Simulation summary

At the PBEsol level, B2 AlRu (Pm-3m) (elements: metals) shows an E_form of the lowest-energy stoichiometric antisite pair of 2.23 eV.
At the r²SCAN level, GaTe2Y3 (Immm) shows an E_form of the lowest-energy stoichiometric antisite pair of 0.47 eV.
At the r²SCAN+rVV10 level, RbAu4Sb12 (Im-3) shows an E_form of the lowest-energy stoichiometric antisite pair of 0.86 eV.